DFT results

## MnFe$_{3}$Pd$_{4}$ (P4mm, no. 99)
r2SCAN results
energy of formation: -0.15 eV per atom

## Cs$_{3}$CuO$_{3}$ (P$\bar{1}$, no. 2)
r2SCAN+U results
energy of formation: -1.16 eV per atom

## Ni$_{4}$Fe$_{4}$PdS$_{8}$ (F$\bar{4}$3m, no. 216)
r2SCAN results
energy of formation: -0.49 eV per atom

## RbGaF$_{3}$ (P$\bar{1}$, no. 2)
SCAN+rVV10 results
remark: doubtful: it includes the strain energy of another functional's geometry
energy of formation: -2.79 eV per atom

## Rb$_{2}$TlPaI$_{8}$ (P$\bar{1}$, no. 2)
r2SCAN+rVV10 results
energy of formation: -1.19 eV per atom

## CuGeNS (R3m, no. 160)
PBEsol results
remark: doubtful: two programs disagree under PBEsol
energy of formation: 0.64 eV per atom

## bismuth trisulfide (R$\bar{3}$m, no. 166)
r2SCAN+rVV10 results
energy of formation: -0.42 eV per atom
expt.: Bi2S3 (bismuthinite, Pnma): formation enthalpy = -143.1 kJ/mol

## Sc$_{4}$COS$_{2}$ (P2/m, no. 10)
r2SCAN results
energy of formation: -2.09 eV per atom

## ZrCu$_{2}$Al$_{2}$ (I4/mmm, no. 139)
r2SCAN results
energy of formation: -0.35 eV per atom

## BaSrSbF (P4/nmm, no. 129)
r2SCAN results
energy of formation: -2.23 eV per atom

## La2Cu3AgGa4 (P-4m2)
r2SCAN results
energy of formation: -0.46 eV per atom

## Na$_{2}$Cr$_{2}$VTe$_{6}$ (C2/m, no. 12)
r2SCAN+rVV10 results
energy of formation: -0.64 eV per atom